Computed values

MgGeO3 in Pbca, No. 61; PBEsol; volume of the conventional unit cell (Z = 16) 907.2 Å³
Ga2Mo in Cmcm, No. 63; HSE06; volume of the conventional unit cell (12 atoms) 180.5 Å³; volume per atom 15.04 Å³
CsSr2BiO5 in Immm; WC; volume of the conventional unit cell (18 atoms) 318.5 Å³
Zr4ScC4O in R3m, No. 160; r²SCAN; volume of the conventional unit cell (hexagonal axes, Z = 3) 385.2 Å³; volume per atom 12.84 Å³
Hg2SnSiAs4 in I-42m; AM05; volume of the conventional unit cell 419.8 Å³; number of atoms in the cell 16; volume per atom 26.24 Å³
Zr2SiN3 in P-3m1, No. 164; r²SCAN; volume of the conventional unit cell (6 atoms) 63.44 Å³; volume per atom 10.57 Å³
bromellite (BeO); PET-OMat-S (machine-learned potential); volume of the conventional unit cell 28.25 Å³; number of atoms in the cell 4
PbZnMg in P63/mmc, No. 194; r2SCAN+SOC; volume of the conventional unit cell 131.8 Å³; number of atoms in the cell 6; volume per atom 21.97 Å³